DFT results

crystal & space group & case & method & result \\
\hline
orthorhombic Na$_{3}$NiH$_{5}$ & Cmcm & - & DFT-r2SCAN & electron effective mass m$_{n}$* (density of states) 0.59 m0; N$_{c}$ at 300 K 1.1e+19 cm⁻³; spacing of the two lowest CBs 1.31 eV; hole effective mass m$_{h}$* 2.3 m0; m$_{dh}$* 3.1 m0; valence-band effective DOS at 300 K 1.4e+20 cm⁻³ \\
orthorhombic Ni$_{5}$Al$_{3}$Ge$_{2}$ & Cmcm & - & DFT-r2SCAN & R at λ = 450 nm 42 %; R at λ = 550 nm 44 %; R at λ = 633 nm 48 %; R at λ = 650 nm 49 % \\
monoclinic Cs$_{2}$PbThS$_{4}$ & P2/m & - & DFT-HSE06 & calculated minimum direct band gap 2.76 eV; calculated E$_{g}$^SOC 2.38 eV; calculated E$_{g}$^dir (with SOC) 2.74 eV \\
PdS6Br2 & P-1 & +1% uniaxial strain along [001], other dimensions held & DFT-HSE06 & calculated direct band gap 1.974 eV \\